Task: estimate the DFT (r2SCAN) result for the (001) surface of orthorhombic Au1 Eu1 In4 [Cmcm] (terminated by In over In and EuAuIn and, on the other side, terminated by In over EuAuIn).
Answer: mean specific surface energy 0.77 J/m^2 and tensile surface stress averaged over both faces and all in-plane directions 0.8 N/m